DFT results

Within SevenNet-0 (machine-learned potential), TiTaNbCo9 (space group Amm2) is found to have a unit cell volume of 286.4 Å³ and a number of formula units Z of 2.